crystal & space group & theory & result \\
\hline
CoSbO4 & Cmmm & r2SCAN+U & unit cell volume (Z = 2) 121.7 Å³ \\
AuNi2Ti & Fm-3m & EAM (force field) & unit cell volume 226.8 Å³; number of atoms in the cell 16; volume per atom 14.18 Å³ \\